First-principles data

With DFT (PBEsol), we obtain for triclinic SrBi2HfS5O [P1, No. 1] (remark: doubtful) a me* of 0.82 mₑ.
Calculations on triclinic Zn2SnSiSbP3 [P1, No. 1] with DFT (r2SCAN) (remark: doubtful) yield a me* of 0.34 mₑ.
With r2SCAN+U, we obtain for orthorhombic LaFeO3 [Pnma] a me* of 12.00 mₑ.
Calculations on monoclinic LiCa2SiN3 [P2_1/c, No. 14] with DFT (r2SCAN) yield a me* of 1.90 mₑ.
Calculations on monoclinic Ta2Ir2SnGe [Pm, No. 6] with DFT (r2SCAN) yield a me* of 0.32 mₑ.
Calculations on monoclinic Ca2ZnRhO6 [C2/m, No. 12] with DFT (r2SCAN) yield a me* of 2.00 mₑ.
Calculations on monoclinic RuPS [P2_1, No. 4] with DFT (r2SCAN) yield a me* of 1.80 mₑ.
Calculations on BaPb3O4 [I4mm] with mBJ yield a me* of 1.68 mₑ.